compound & symmetry & case & theory & remark & result \\
\hline
Sr6Zn2N(001) & P21/c & terminated by a half layer of Zn, with Sr beneath & r²SCAN & - & tensile surface stress averaged over directions 0.7 N/m \\
RuPtNi2(100) & I-4m2 & thickness t = 3.6 Å & r²SCAN & - & net moment 1.11 μB/atom \\
RbLuTe4 & P4/nbm & - & r2SCAN+rVV10 & - & quadrupole coupling size (Lu) 403 MHz; highest NQR line (Lu) 86.3 MHz; field gradient Vzz (Te) 71.1 ×10²¹ V/m²; field gradient's asymmetry (Te) 0.24 \\
CaPdAuSn & F-43m & - & r²SCAN & - & states at Fermi level with spin-orbit coupling 0.39 per eV per atom \\
HfB12 & Fm-3m & - & r²SCAN & metallic, and in good metals electrons carry most of the heat & electronic thermal conductivity by Wiedemann Franz at 300 K 25 W/(m K); bulk over shear modulus 1.14; longitudinal sound speed 10.1 km/s; transverse sound speed 6.45 km/s; mean sound speed 7.09 km/s; Debye temperature 1069 K; minimum lattice thermal conductivity 3.3 W/(m K) \\
ScSe & P63/mmc & - & isotropic Eliashberg theory in r2SCAN & - & superconducting temperature by isotropic Eliashberg theory in r2SCAN 2.6 K \\
Mg4Ni3Cu & P4/mmm & - & r²SCAN & - & net moment 0.08 μB/atom \\
Bi4Se5S & C2/m & - & HSE06 + spin-orbit coupling & - & undoped Seebeck coefficient (third, 300 K) -13 μV/K; undoped Seebeck coefficient (third, 600 K) 42 μV/K; undoped Seebeck coefficient (third, 900 K) 84 μV/K \\
V4MoFe & P4/mmm & - & r²SCAN & - & permittivity at 633 nm (ε1) -1.9; permittivity at 633 nm (ε2) 30 \\
Mg3CdPb2 & P-4m2 & - & r²SCAN & - & energy of formation -0.09 eV/atom \\
monoclinic ZrO2 & - & niobium–fluorine complex (Nb(Zr)–F(i)) & r²SCAN & Nb_Zr–F_i can rearrange into a lower defect & transition level above valence band (+1/0) 0.42 eV; transition level above valence band (0/-1) 3.37 eV; transition level above valence band (-1/-2) 3.81 eV \\
CrP2 & P63/mmc & - & HSE06 & - & energy of formation -0.03 eV/atom \\
CdHg3Te4 & I-42m & - & HSE06 & - & volume 35.3 Å³/atom \\
LaPdO3 & R-3c & - & r²SCAN & - & energy of formation -2.13 eV/atom \\
La6UO12 & R-3 & 300 K & r²SCAN & - & frequency below which heat is carried (50%) 52 cm-1; frequency below which heat is carried (90%) 114 cm-1 \\
Er2MgSe4 & Fd-3m & erbium interstitial, in the growth limit that most favours this defect & r2SCAN+rVV10 with HSE06 band edges & further charges may be stable & formation energy with Fermi level at valence band top (charge +3) -4.05 eV; formation energy with Fermi level at valence band top (charge +2) -2.42 eV; formation energy with Fermi level at valence band top (charge +1) -0.35 eV; formation energy with Fermi level at valence band top (charge 0) 1.80 eV \\